AlAs3Ga2N6 (Cm, #8) by DFT-PBEsol => unit-cell volume 320.5 Å³, number of formula units Z 2
antifluorite magnesium silicide by DFT-r2SCAN => cell volume V 253.4 Å³, number of formula units Z 4
BiScSe3 (P2_1/m, #11) by DFT-HSE06 => unit cell volume 287.2 Å³, number of formula units Z 2
MoN2Ru (P6_3/mmc, #194) by MACE-MPA-0 (machine-learned potential) => volume of the conventional unit cell 79.49 Å³, number of formula units Z 2
As2Ga5P2Sb (I-4m2, #119) by DFT-PBEsol => conventional cell volume 453.5 Å³, number of formula units Z 2, volume per atom 22.68 Å³
AlIn3P3Sb (Pmm2, #25) by BLYP => volume of the unit cell (8 atoms) 233.5 Å³
As3Sb4Tc3 (Im-3m, #229) by DFT-r2SCAN => volume of the unit cell 784.0 Å³, number of atoms in the cell 40
Ge5PbSSe5 (Pm, #6) by PET-OMAD-S (machine-learned potential) => unit-cell volume (12 atoms) 273.3 Å³
PtTi2 (C2/m, #12) by SevenNet-l3i5 (machine-learned potential) => unit cell volume (Z = 2) 95.95 Å³, volume per atom 15.99 Å³
Ba2InZn6 (P-3m1, #164) by DFT (LDA) => conventional cell volume 187.0 Å³, number of atoms in the cell 9, volume per atom 20.78 Å³
Cd5S4Se (R3m, #160) by DFT-PBEsol => unit cell volume (hexagonal axes) 760.6 Å³, number of formula units Z 3, volume per atom 25.35 Å³
NaBiTi2O6 (C2/m) by DFT-PBE => unit cell volume (Z = 2) 315.4 Å³
MnRu3Ta4 (Pmmm, #47) by DFT-r2SCAN => unit cell volume 123.4 Å³, number of atoms in the cell 8, volume per atom 15.42 Å³
Ag3Hf2Pd (P4mm, #99) by PET-OMAD-S (machine-learned potential) => cell volume V 105.4 Å³, number of atoms in the cell 6
RhSiTa (P-62m, #189) by DFT-r2SCAN => cell volume V (Z = 3) 131.1 Å³
S3TeW2 (P3m1, #156) by PBE+D3(BJ) => volume of the unit cell 113.4 Å³, number of formula units Z 1
Ge2Sc2Se5 (P-3m1, #164) by rev-vdW-DF2 => unit-cell volume (Z = 1) 211.1 Å³
MoSi8VW2 (P2/m, #10) by DFT-r2SCAN => volume of the conventional unit cell (Z = 1) 158.6 Å³
BaCoNi2O6 (P312, #149) by DFT-r2SCAN => cell volume V (Z = 1) 128.1 Å³, volume per atom 12.81 Å³
orthorhombic zinc germanium nitride by DFT-r2SCAN => unit cell volume 181.6 Å³, number of atoms in the cell 16
Al2SeTe2 (Cc, #9) by r2SCAN+rVV10 => volume of the conventional unit cell (20 atoms) 597.8 Å³, volume per atom 29.89 Å³
BiLa3O6 (I2_13, #199) by DFT-r2SCAN => cell volume V (80 atoms) 1456 Å³
nickel(II) sulfate (NiSO4) (Cmcm, #63) by DFT-r2SCAN => unit cell volume 255.1 Å³, number of formula units Z 4, volume per atom 10.63 Å³
GdSe2Tl (R-3m, #166) by MACE-MPA-0 (machine-learned potential) => volume of the unit cell (hexagonal axes) 363.1 Å³, number of formula units Z 3, volume per atom 30.26 Å³
Hf3O8Si (C2/m, #12) by CHGNet 0.3.0 (machine-learned potential) => conventional cell volume 273.9 Å³, number of atoms in the cell 24
Ca3GaO (Pm-3m) by DFT-r2SCAN => unit cell volume (5 atoms) 109.5 Å³, volume per atom 21.90 Å³
Si4Ta2TiV (P2/m, #10) by PET-OMat-S (machine-learned potential) => unit-cell volume 130.0 Å³, number of atoms in the cell 8
clinocervantite (diantimony tetroxide) by DFT-r2SCAN => unit cell volume (24 atoms) 307.8 Å³
N4NbTi4 (P3m1, #156) by DFT-r2SCAN => volume of the unit cell 95.67 Å³, number of atoms in the cell 9, volume per atom 10.63 Å³
monoclinic titanium monoxide (C2/m, #12) by PET-MAD-S 1.6 (machine-learned potential) => unit-cell volume (Z = 10) 212.9 Å³, volume per atom 10.65 Å³
CMo2NTa2 (P-3m1, #164) by DFT-HSE06 => cell volume V 77.48 Å³, number of atoms in the cell 6
LiIn5S8 (F-43m) by DFT-HSE06 => cell volume V (56 atoms) 1259 Å³